DFT results

formula  case  method  DFT-RPBE N2 dissociation barrier relative to the adsorbed molecule [eV]  RPBE activation energy for N2 dissociation from the gas phase [eV]  RPBE energy of N2 fragments coadsorbed on neighboring sites [eV]  RPBE transition-state energy for N2 dissociation [eV]  RPBE E_ads(N2, molecular) [eV]
hexagonal HfRuP  (11-21) slab  RPBE  0.90  0.54  -1.07  0.54  -0.37